compound, space group, functional, remark, result
CuNiSr2P2, "P-6m2, hexagonal", HSE06, -, cell volume V (6 atoms) 122.0 Å³; volume per atom 20.33 Å³
B2 GdMg, Pm-3m, PET-OMat-S (machine-learned potential), -, cell volume V (2 atoms) 56.39 Å³
AlGaAg2Sr, "P4/nmm, tetragonal", r²SCAN, -, cell volume V (10 atoms) 220.2 Å³
Al2Ga3InN6, "P31m, trigonal", PET-MAD-S 1.6 (machine-learned potential), -, cell volume V 139.6 Å³; number of atoms in the cell 12
LiGaS2, I-42d, PW91, -, cell volume V 327.4 Å³; number of formula units Z 4
Pb3Rh4HfLa2, "P-4m2, tetragonal", r²SCAN, -, cell volume V (Z = 1) 227.5 Å³; volume per atom 22.75 Å³
Sc3Bi2Se, C2/m, LDA, -, cell volume V (12 atoms) 278.4 Å³
NbTi2C2, "C2/c, monoclinic", r²SCAN, -, cell volume V 251.0 Å³; number of atoms in the cell 20
SiGe, Pmma, PET-OMat-S (machine-learned potential), -, cell volume V 87.78 Å³; number of atoms in the cell 4
Pb6TlPd, "Cm, monoclinic", r²SCAN, -, cell volume V 930.2 Å³; number of formula units Z 4; volume per atom 29.07 Å³
V5O9B, "Cmc2_1, orthorhombic", r2SCAN+U, -, cell volume V 777.6 Å³; number of formula units Z 4
LiAuSb, F-43m, r²SCAN, -, cell volume V 253.9 Å³; number of formula units Z 4; volume per atom 21.16 Å³
PdCs2Se8, "I4_1/acd, tetragonal", HSE06, -, cell volume V (Z = 8) 3134 Å³; volume per atom 35.61 Å³
InMn2W, "P4/mmm, tetragonal", rSCAN, doubtful, cell volume V (4 atoms) 63.76 Å³
ZnTi3O7, R3, r2SCANh, -, cell volume V (hexagonal axes) 365.0 Å³; number of atoms in the cell 33
SnO, R-3, optB86b-vdW, -, cell volume V (hexagonal axes) 781.9 Å³; number of formula units Z 18
Tl2PbBr4, C2/m, PET-OMAD-S (machine-learned potential), -, cell volume V (Z = 2) 489.8 Å³; volume per atom 34.99 Å³
NiCoTe2, "R-3m, rhombohedral", PET-OMat-S (machine-learned potential), -, "cell volume V (hexagonal axes, 12 atoms) 221.7 Å³"
PbSnAlNaO6, "R3, rhombohedral", PBEsol, -, cell volume V (hexagonal axes) 354.5 Å³; number of atoms in the cell 30; volume per atom 11.82 Å³
Zn3Cd2SeTe4, "R3m, rhombohedral", Stillinger-Weber (force field), -, "cell volume V (hexagonal axes, 30 atoms) 878.8 Å³"
CrTa7, "Cmmm, orthorhombic", PBEsol, -, cell volume V 270.0 Å³; number of formula units Z 2
Fe2MoV3, "Cmmm, orthorhombic", r²SCAN, -, cell volume V (Z = 4) 317.8 Å³; volume per atom 13.24 Å³
CaSrBa2O4, "P2/m, monoclinic", rigid-ion Morse (force field), -, cell volume V 142.2 Å³; number of atoms in the cell 8
Al2AsBi, "R3m, rhombohedral", MACE-MPA-0 (machine-learned potential), -, "cell volume V (hexagonal axes, 12 atoms) 334.1 Å³"
Bi3Sr4, "I-43d, cubic", r2SCAN+rVV10, -, cell volume V 1032 Å³; number of formula units Z 4; volume per atom 36.84 Å³
Li2S, "Pnma, orthorhombic", r²SCAN, -, cell volume V (Z = 4) 172.8 Å³
Ag16Cu8PdO32P7, "P1, triclinic", r²SCAN, -, cell volume V 819.8 Å³; number of atoms in the cell 64
SnMn5, "Cmmm, orthorhombic", PBEsol, -, cell volume V (12 atoms) 147.0 Å³
AuZn3, I4/mmm, r²SCAN, -, cell volume V (8 atoms) 118.5 Å³
Mg2B2O5, "P-1, triclinic", HSE06, -, cell volume V 171.4 Å³; number of atoms in the cell 18
Fe4S5, "Cmcm, orthorhombic", PBEsol, -, cell volume V (Z = 4) 466.0 Å³
inverse spinel TiMg2O4, "Imma, orthorhombic", r2SCAN+D3(BJ)-ATM, -, cell volume V (Z = 4) 297.3 Å³; volume per atom 10.62 Å³